Simulation summary

SiSn [P63mc]
functional: DFT (PBEsol)
volume of the conventional unit cell: 107.7 Å³
number of formula units Z: 2

ScGa3C3 [#187]
functional: PET-OMat-S (machine-learned potential)
volume of the conventional unit cell (7 atoms): 99.89 Å³

RbIF6 [#225]
functional: HSE06 hybrid DFT
volume of the conventional unit cell (32 atoms): 899.8 Å³

V2Cr2C3 [C2/m]
functional: r2SCAN meta-GGA
volume of the conventional unit cell (14 atoms): 137.5 Å³
volume per atom: 9.820 Å³

ordered In0.5Ga0.5P0.5Sb0.5 [#25]
functional: vdW-DF2
volume of the conventional unit cell (8 atoms): 245.0 Å³
volume per atom: 30.62 Å³

Sn3Se5Te [#146]
functional: rev-vdW-DF2
volume of the conventional unit cell (hexagonal axes): 735.4 Å³
number of atoms in the cell: 27

ScCu3 [#221]
functional: r2SCAN meta-GGA
volume of the conventional unit cell: 57.12 Å³
number of atoms in the cell: 4

w-aluminium nitride
functional: PET-OMAD-S (machine-learned potential)
volume of the conventional unit cell (4 atoms): 41.86 Å³